Computed values

formula	space group	system	method	remark	result
F6 Rb1 Ru1 Tl2	Pmmn	-	DFT (r2SCAN)	-	enthalpy of formation -2.16 eV/atom
Al3 In1 P4	P-43m	temperature: 300, grain: 2	hybrid DFT (HSE06)	-	largest eigenvalue of the κl tensor at 300 K (HSE06 + BTE) 36.27 W/(m·K); HSE06-BTE average κ_lat at 300 K with no isotope scattering 36.39 W/(m·K); Γ_4ph/Γ_total of heat-carrying modes (300 K, BTE, HSE06) 6.4 %; Λ at κ_cum/κL = 0.5 (HSE06 phonon BTE, 300 K) 206.4 nm; phonon thermal conductivity along a at 300 K from the BTE with HSE06 force constants 36.27 W/(m·K); κL along b at 300 K (BTE, HSE06) 36.27 W/(m·K)
Cd1 Mg2 S4 Zn1	Pmn21	-	DFT (r2SCAN)	-	ion-clamped dielectric constant (r²SCAN) 4.51
Ga1 Sb1	-	complex formed by a beryllium dopant on a gallium site and a zinc dopant on a gallium site (Be_{Ga}–Zn_{Ga})	DFT (r2SCAN)	-	Eb (Be_{Ga}′ + Zn_{Ga}′ ⇌ (Be_{Ga}–Zn_{Ga})′′, positive means attraction) -0.22 eV
CaNiPd2Ga4	R-3m	-	DFT (r2SCAN)	-	mean atomic volume 17.0 Å^3/atom
Rb2LaScS4	P2/m	-	r2SCAN+rVV10	-	calculated smallest direct band-gap energy Eg,dir 2.33 eV
Hf3 Si2	P4/mbm	(001)-plane biaxial strain: +0.5%	DFT (LDA)	-	mean density of states in a window of roughly ±0.2 eV centred on EF 0.734 states/eV per atom
Al1 Ru1 Sc2	P4/mmm	at 1.5 GPa	DFT-PBEsol	without LO-TO splitting	maximum zone-center phonon frequency (no LO-TO splitting) 304 1/cm
F7 La1 Sn1	P21	-	DFT (r2SCAN)	-	K/G 1.48; speed of longitudinal sound waves 3.92 km/s; transverse sound velocity 2.34 km/s; mean sound velocity vm 2.59 km/s; Debye temperature 301 K; minimum lattice thermal conductivity 0.73 W/(m·K)
Ba4 Bi1 O1 Te1	Cmcm	-	r2SCAN+rVV10	-	density of states at the Fermi energy 0.68 per eV per atom
Co1 O12 Pu3 Rb2	P-1	-	r2SCAN+U	-	net spin moment 0.50 μB per atom
K3 Sb1 Se4	R3c	-	r2SCAN+rVV10	-	shear elastic modulus 6 GPa; modulus of elasticity 17 GPa
Cd1 Te1	-	chromium dopant on a cadmium site (Cr_{Cd})	r2SCAN+rVV10 with HSE06 band edges	-	free-to-bound emission linewidth at 300 K (electron capture in charge state +1) 0.23 eV
Ca2AlRhO6	C2/m	-	DFT (r2SCAN)	-	density ρ 4.75 g/cm^3
Bi1 Li6 Na1 O6	R-3m	-	DFT (r2SCAN)	-	density of states effective mass for electrons 0.52 m_e; 300 K effective density of conduction-band states NC 9.3e+18 cm^-3; ΔE to next CB 3.53 eV; hole effective mass mp* 1.6 m_e; mh* (DOS) 5.8 m_e; effective density of states for holes at T = 300 K 3.5e+20 cm^-3
FePd3Au	C2/c	-	DFT (r2SCAN)	-	Fe spin moment magnitude (with SOC) 3.52 μB; Pd spin moment magnitude (with SOC) 0.21 μB; total spin moment M_spin with spin–orbit coupling (SOC) 4.07 μB per formula unit
Al2 V3 W3	Pmm2	-	DFT (r2SCAN)	-	enthalpy of formation -0.15 eV/atom
Ba2 Hf1 S2 Se2	I4/mmm	calculated at 300 K	r2SCAN+rVV10	-	intragrain lattice thermal conductivity along a for a grain size of 100 nm 2.2 W/(m·K); lattice thermal conductivity κL of an individual 100 nm crystallite along the b axis 2.2 W/(m·K); phonon thermal conductivity in the c direction inside one 100 nm grain 0.92 W/(m·K)
Br6 Ca1 Pu1 Rb1	P-31c	-	r2SCAN+U	-	energy above the ground-state hull 7 meV/atom; density ρ 3.89 g/cm^3
Hf1 Ru2 Zr1	Fm-3m	-	DFT (r2SCAN)	-	density ρ 11.47 g/cm^3; energy above the lowest-energy combination of other phases 1 meV/atom; E_coh 6.95 eV/atom; density of states at the Fermi level 0.19 per eV per atom
TiNi4Ga	Cmmm	-	BEEF-vdW	-	mean density of states in a window of roughly ±0.2 eV centred on EF 0.887 states/eV per atom
Li2BaSiO4	I-42m	+2% biaxial strain in the (100) plane	DFT-PBEsol	-	electron effective mass 0.50 m_e
Ag1 Bi4 Pt3 Sr2	P-4m2	-	r2SCAN+rVV10	-	number of electrons in occupied 5d states per Pt atom 9.2; centre of gravity of the occupied Pt 5d states with respect to the Fermi energy -3.14 eV; number of electrons in occupied 4d states per Ag atom 9.8; centre of gravity of the occupied Ag 4d states with respect to the Fermi energy -5.16 eV; number of electrons in occupied 6s states per Bi atom 1.8; centre of gravity of the occupied Bi 6s states with respect to the Fermi energy -11.27 eV
Ce1 Cl6 Se4	P-1	-	r2SCAN+rVV10	-	mean atomic volume 29.2 Å^3/atom